Ni2ThH2 (P6/mmm) was studied in r²SCAN, where its colour CIELAB (L*) equals 82, its colour CIELAB (a*) equals 0.00, its colour CIELAB (b*) equals 8 and its colour CIELAB (C*) equals 8.
Within r²SCAN, Zr6Rh16Si7 (Fm-3m) is found to have a colour CIELAB (L*) of 80, a colour CIELAB (a*) of -3, a colour CIELAB (b*) of 0.00 and a colour CIELAB (C*) of 3.
Within r²SCAN, Zn5Dy (P6/mmm) is found to have a colour CIELAB (L*) of 79, a colour CIELAB (a*) of -1, a colour CIELAB (b*) of 1 and a colour CIELAB (C*) of 1.
Within r²SCAN, Sr2AuAl3 (Fmmm) is found to have a colour CIELAB (L*) of 78, a colour CIELAB (a*) of 7, a colour CIELAB (b*) of 31 and a colour CIELAB (C*) of 32.
Y8Si3PS4 (R-3m) was studied in r²SCAN, where its colour CIELAB (L*) equals 65, its colour CIELAB (a*) equals 2, its colour CIELAB (b*) equals 4 and its colour CIELAB (C*) equals 5.
Within r2SCAN+rVV10, PtPdSe4 (P2/m) is found to have a colour CIELAB (L*) of 81, a colour CIELAB (a*) of -1, a colour CIELAB (b*) of -2 and a colour CIELAB (C*) of 2.
Sc6IrZn5 (Cmmm) was studied in r²SCAN, where its colour CIELAB (L*) equals 75, its colour CIELAB (a*) equals 0.00, its colour CIELAB (b*) equals 5 and its colour CIELAB (C*) equals 5.
Within r²SCAN, InPt2Sc (Cmcm) is found to have a colour CIELAB (L*) of 75, a colour CIELAB (a*) of 3, a colour CIELAB (b*) of 6 and a colour CIELAB (C*) of 6.
Within r²SCAN, GaPtRhMg (F-43m) is found to have a colour CIELAB (L*) of 75, a colour CIELAB (a*) of 1, a colour CIELAB (b*) of 11 and a colour CIELAB (C*) of 11.
Within r2SCAN+rVV10, BiTl2Cs (Pmmn) is found to have a colour CIELAB (L*) of 75, a colour CIELAB (a*) of -2, a colour CIELAB (b*) of -5 and a colour CIELAB (C*) of 5.
Within r²SCAN, Sc6AuAl5 (Cmmm) is found to have a colour CIELAB (L*) of 79, a colour CIELAB (a*) of 1, a colour CIELAB (b*) of 5 and a colour CIELAB (C*) of 5.
PtNiCa (Imma) was studied in r²SCAN, where its colour CIELAB (L*) equals 79, its colour CIELAB (a*) equals 1, its colour CIELAB (b*) equals 6 and its colour CIELAB (C*) equals 6.
Al2Nb2Ta (P4/mbm) was studied in r²SCAN, where its colour CIELAB (L*) equals 75, its colour CIELAB (a*) equals 0.00, its colour CIELAB (b*) equals 0.00 and its colour CIELAB (C*) equals 0.00.
SnPdSe (Pca2_1) was studied in r²SCAN, where its colour CIELAB (L*) equals 79, its colour CIELAB (a*) equals 2, its colour CIELAB (b*) equals 1 and its colour CIELAB (C*) equals 2.
Within r²SCAN, ScLaGe2 (Pnma) is found to have a colour CIELAB (L*) of 71, a colour CIELAB (a*) of 1, a colour CIELAB (b*) of -3 and a colour CIELAB (C*) of 3.
GaMgSr2 (Fm-3m) was studied in r²SCAN, where its colour CIELAB (L*) equals 85, its colour CIELAB (a*) equals -6, its colour CIELAB (b*) equals -1 and its colour CIELAB (C*) equals 6.